{"compound": "NiMnTe2", "space_group": "P21/c", "method": "r2SCAN+rVV10", "exfoliation energy [meV/Å²]": 23.5, "exfoliation energy [meV/atom]": 74, "layer states at Fermi level [per eV per atom]": 0.38, "layer work function [eV]": 4.64, "layer net moment [μB per formula unit]": 3.12}
{"compound": "Mn(SCN)2", "space_group": "C2/m", "method": "r2SCAN+rVV10", "exfoliation energy [meV/Å²]": 13.8, "exfoliation energy [meV/atom]": 40, "layer ionisation energy [eV]": 5.85, "layer electron affinity [eV]": 3.57}
{"compound": "C2H8NNaO6P2", "space_group": "P-1", "method": "r2SCAN+rVV10", "exfoliation energy [meV/Å²]": 33.8, "exfoliation energy [meV/atom]": 36, "exfoliation energy without relaxing the layer [meV/Å²]": 41.5, "layer ionisation energy [eV]": 6.16, "layer electron affinity [eV]": 0.53}
{"compound": "CaAs2Se4", "space_group": "P21/c", "method": "r2SCAN meta-GGA", "exfoliation energy [meV/Å²]": 11.1}
{"compound": "SnSe2", "space_group": "R-3m", "method": "r2SCAN+rVV10", "exfoliation energy [meV/Å²]": 17.1}
{"compound": "CrTeBr", "space_group": "P3m1", "method": "r2SCAN+rVV10", "exfoliation energy [meV/Å²]": 15.4, "exfoliation energy [meV/atom]": 63, "layer step in vacuum level [eV]": 0.21}
{"compound": "MnTaSe4", "space_group": "P2/m", "method": "r2SCAN+rVV10", "exfoliation energy [meV/Å²]": 21.3, "exfoliation energy [meV/atom]": 79, "exfoliation energy from a better stacking [meV/Å²]": 21.6, "layer states at Fermi level [per eV per atom]": 0.32, "layer work function [eV]": 5.30}
{"compound": "YInSe3", "space_group": "R3m", "method": "r2SCAN+rVV10", "exfoliation energy [meV/Å²]": 24.4}
{"compound": "Ta2Se", "space_group": "P4/nmm", "method": "r2SCAN+rVV10", "exfoliation energy [meV/Å²]": 33.8, "exfoliation energy without the dispersion term [meV/Å²]": 8.4}